Within DFT (r2SCAN), monoclinic Bi1 O4 Rb3 (space group P2/c, monoclinic) is found to have a unit cell volume of 311.5 Å³ and a number of formula units Z of 2.

trigonal Al2 Ca1 Si1 Sn1 (space group P3m1, trigonal) was studied in N12, where its unit cell volume equals 110.8 Å³ and its number of formula units Z equals 1.

trigonal MgSiAs$_2$ (magnesium silicon arsenide) (space group P3m1, trigonal) was studied in PET-OMAD-S (machine-learned potential), where its unit cell volume (Z = 1) equals 95.59 Å³ and its volume per atom equals 23.90 Å³.

Mg2Y3In (space group P-3m1) was studied in r2SCAN+SOC, where its unit cell volume (Z = 1) equals 162.2 Å³ and its volume per atom equals 27.04 Å³.

Within r2SCAN+rVV10, tetragonal Ga1 Se1 Zr1 (space group P4/nmm, tetragonal) is found to have a unit cell volume of 115.0 Å³ and a number of formula units Z of 2.

tetragonal Ir2 Ru1 Si2 Ta1 (space group I4mm, tetragonal) was studied in MACE-MPA-0 (machine-learned potential), where its unit cell volume equals 333.6 Å³ and its number of atoms in the cell equals 24.

Sr2MnVO5 (space group Ima2) was studied in PBE+U, where its unit cell volume (Z = 4) equals 530.6 Å³ and its volume per atom equals 14.74 Å³.

tetragonal Ga4 In1 P5 (space group I-4m2, tetragonal) was studied in SevenNet-l3i5 (machine-learned potential), where its unit cell volume equals 438.1 Å³ and its number of formula units Z equals 2.

Within DFT (r2SCAN), orthorhombic Ga1 Sc6 Zn1 (space group Amm2, orthorhombic) is found to have a unit cell volume of 354.2 Å³ and a number of formula units Z of 2.

rhombohedral Ba1 Cd1 Ga1 Pd1 (space group R3m, rhombohedral) was studied in DFT-PBEsol, where its unit cell volume (hexagonal axes, 12 atoms) equals 306.5 Å³ and its volume per atom equals 25.54 Å³.

monoclinic ZrCl$_4$ (zirconium(IV) chloride) (space group P2/c, monoclinic) was studied in PBE+D3(BJ), where its unit cell volume (10 atoms) equals 275.6 Å³ and its volume per atom equals 27.56 Å³.

Within r2SCAN+rVV10, orthorhombic Cl2 K5 Na1 O2 (space group Amm2, orthorhombic) is found to have a unit cell volume of 489.0 Å³, a number of atoms in the cell of 20 and a volume per atom of 24.45 Å³.